Computed values

- Cu2CrSiS4 [I-42m]: r2SCAN+SOC magnetocrystalline anisotropy coefficient 0.44 MJ/m³, MAE 0.40 meV per magnetic atom
- Sr6ScGa(BO3)6 [R-3]: DFT (r2SCAN) m_e* 45.00 m₀
- Cu2HfO3 [Cm]: hybrid DFT (HSE06) E_f -2.00 eV atom⁻¹
- ScPdAs [P-62m]: DFT (r2SCAN) mean Bader effective charge Q_B of Sc 1.62 e, mean Bader effective charge Q_B of Pd -0.59 e, mean Bader effective charge Q_B of As -1.03 e